We ran r2SCAN on NaCoZnH₆ (sodium cobalt zinc hydride) [#149] and found that its distance to the convex hull is 0.0 meV atom⁻¹, its atomization energy per atom is 2.50 eV per atom and its ρ_calc is 3.12 g/cm^3.
When Al on Zn's site in ZnTa2O6 [P42/mnm] is calculated with r2SCAN with HSE06 band edges, the (+1/0) thermodynamic transition level above the valence band edge is 3.84 eV and the (+1/0) thermodynamic transition level below the conduction band edge is 0.63 eV.
When CaP₇ (calcium phosphide) [#14] is calculated with HSE06+SOC, the carrier concentration n = p in the undoped material at 900 K is 8.3e+15 cm⁻³.
We ran PBEsol on Na₃Sr₃P₂Sb [#189] and found that its C13 is 20.28 GPa, its C33 is 82.12 GPa, its C44 is 30.20 GPa, its Poisson's ratio (Hill) is 0.197, its v_L (polycrystal) is 4.570 km s⁻¹ and its S-wave velocity of the polycrystalline material is 2.807 km s⁻¹.
We ran r2SCAN+rVV10 shifted to the HSE06 gap on C₁₀H₂₂O₄ [#14] and found that its direct absorption edge (α = 1 μm⁻¹) is 7.57 eV, its calculated absorption onset energy minus bandgap is 0.13 eV, its direct absorption edge (α = 10 μm⁻¹) is 8.90 eV, its linear absorption coefficient (direct transitions, 589 nm) is 0.00 per μm and its ideal PCE at 0.5 μm absorber thickness (direct transitions only) is 0.0 %.
We ran r2SCAN+SOC on electrons in Sc2P3N7 [P-421m] and found that its S (900 K, doping 1e+18 cm⁻³) is -676 μV K⁻¹, its S (900 K, doping 1e+19 cm⁻³) is -478 μV K⁻¹, its S (900 K, doping 1e+20 cm⁻³) is -284 μV K⁻¹ and its S (900 K, doping 1e+21 cm⁻³) is -112 μV K⁻¹.
When AgSbTe3 [R3m] is calculated with HSE06+D3, the bulk modulus calculated with the HSE06 hybrid functional is 65 GPa, the elastic shear modulus μ at the HSE06 level is 13 GPa and the Young's modulus E from the HSE06 hybrid functional is 37 GPa.
When the 99Ru Mössbauer spectrum of Ni4RuPt3 [C2/m] is calculated with r2SCAN, the Ru Mössbauer shift δ (w.r.t. Ru metal) is -0.22 mm/s, the e²qQ for Ru is 0.14 mm/s, the V_zz(Ru) is 1.85 ×10²¹ V/m² and the electric field gradient asymmetry η at the ruthenium nucleus is 0.26.
When CsTe₂S₄ [#14] is calculated with r2SCAN, the heat of formation is -0.3 eV per atom.
When Rb2H2Te [C2/c] is calculated with PBEsol, the Debye temperature from elastic wave velocities is 122.0 K.
When KCrO₃F [#1] is calculated with r2SCAN, the shear modulus is 12 GPa and the Young's modulus is 30 GPa.
When EuAlB3O7 [Cmme] is calculated with r2SCAN, the distance to the convex hull is 0.0 meV atom⁻¹, the atomization energy per atom is 6.62 eV per atom and the ρ_calc is 5.08 g/cm^3.